Formula & Symmetry & Method & Remark & Result \\
\hline
Ti2W5 & R-3m & DFT (LDA) & - & unit cell volume (hexagonal axes) 320.0 Å³; number of formula units Z 3; volume per atom 15.24 Å³ \\
LaPd$_{4}$Zn$_{2}$Al & #166 & DFT-r2SCAN & - & cell volume (hexagonal axes, 24 atoms) 416.4 Å³ \\
Pt3Al & P4/mbm & DFT-PBEsol & - & volume of the conventional unit cell (Z = 4) 232.8 Å³ \\
rutile MoO2 & P42/mnm & DFT-r2SCAN & doubtful: the cells may be in different spin or electronic states, so their differences needn't come from the stated change & unit cell volume (6 atoms) 68.48 Å³ \\
Lu$_{3}$In$_{5}$ & #65 & BEEF-vdW & - & unit cell volume 406.9 Å³; number of atoms in the cell 16; volume per atom 25.43 Å³ \\
HoBiO$_{3}$ & #161 & DFT-r2SCAN & - & unit-cell volume (hexagonal axes, 30 atoms) 469.5 Å³ \\
CaAu$_{4}$P$_{2}$ & #65 & PET-MAD-S 1.6 (machine-learned potential) & - & unit cell volume 258.6 Å³; number of formula units Z 2 \\
HfNi2Cu & Pmmn & DFT-r2SCAN & - & volume of the unit cell (Z = 2) 104.3 Å³; volume per atom 13.04 Å³ \\
Ag$_{3}$B$_{7}$O$_{13}$Cl & #219 & DFT-HSE06 & - & unit-cell volume 1864 Å³; number of formula units Z 8; volume per atom 9.710 Å³ \\
RbScCl$_{3}$ & #62 & DFT-r2SCAN & - & conventional cell volume 541.4 Å³; number of atoms in the cell 20; volume per atom 27.07 Å³ \\
IrTe$_{7}$Se$_{32}$ & #1 & r2SCAN+rVV10 & - & conventional cell volume (Z = 1) 1204 Å³ \\
Sr$_{3}$Al$_{2}$Si$_{2}$ & #71 & PET-OMat-S (machine-learned potential) & - & unit cell volume 393.3 Å³; number of formula units Z 2 \\